Cu2MgSnTe4 [I-42m] was studied in Boltzmann equation in the hybrid HSE06, where its share of the lattice thermal conductivity that is tunnelling between modes at 300 K by the Boltzmann equation in HSE06 equals 1.13 %, its ratio of the best direction's lattice thermal conductivity to the worst's at 300 K by the Boltzmann equation in HSE06 equals 1.15, its lattice thermal conductivity in its worst direction at 300 K by the Boltzmann equation in HSE06 equals 5.02 W/(m K), its mean width of the phonons, as a share of their frequency, at 300 K by the Boltzmann equation in HSE06 equals 1.54 % and its mean lattice thermal conductivity in HSE06 at 300 K equals 5.5 W/(m K).
Ca4CrN4 [Pnma] was studied in Boltzmann equation in the hybrid HSE06, where its share of the lattice thermal conductivity that is tunnelling between modes at 300 K by the Boltzmann equation in HSE06 equals 14.41 %, its mean width of the phonons, as a share of their frequency, at 300 K by the Boltzmann equation in HSE06 equals 2.43 % and its mean lattice thermal conductivity in HSE06 at 300 K equals 3.56 W/(m K).
ordered MgSe0.2S0.8 [I4/mmm] was studied in Boltzmann equation in the hybrid HSE06, where its share of the lattice thermal conductivity that is tunnelling between modes at 300 K by the Boltzmann equation in HSE06 equals 6.75 %, its ratio of the best direction's lattice thermal conductivity to the worst's at 300 K by the Boltzmann equation in HSE06 equals 1.46, its lattice thermal conductivity in its worst direction at 300 K by the Boltzmann equation in HSE06 equals 5.33 W/(m K), its mean width of the phonons, as a share of their frequency, at 300 K by the Boltzmann equation in HSE06 equals 2.44 %, its mean lattice thermal conductivity at 300 K by the Boltzmann equation in HSE06 equals 6.98 W/(m K) and its mean lattice thermal conductivity in HSE06 at 300 K in grains of 20 nm equals 3.11 W/(m K).